Simulation summary

Calculations on the (0001) surface of NaNbMo2S6 (P-3, #147) (against: TiO2) with band alignment (HSE06, as a correction to r2SCAN+rVV10) yield a HSE06 conduction band minimum of the most stable surface referenced to the rutile TiO2 CBM of 0.08 eV, a hole barrier height from rutile TiO2 (HSE06) of -2.44 eV and a limiting carrier injection barrier from rutile TiO2 (HSE06) of -2.44 eV.